Calculated properties

r²SCAN, with independent particles predicts that cubic NiAsS [No. 198] has a film extinction coefficient at 248 nm of 1.91 and a Re(ñ) of the film at 248 nm of 1.95.